Calculated properties

When CdCu₂S₄Sn (No. 40) is calculated with DFT (r2SCAN), the cell volume per atom is 21.4 A^3/atom.
We ran DFT (r2SCAN) on AuC₂Na (No. 123) and found that its cell volume per atom is 18.1 A^3/atom.
We ran DFT (r2SCAN) on BaClF₆P (No. 160) and found that its cell volume per atom is 18.0 A^3/atom.
We ran r2SCAN+U+rVV10 on Br₂MoN (No. 40) and found that its cell volume per atom is 23.6 A^3/atom.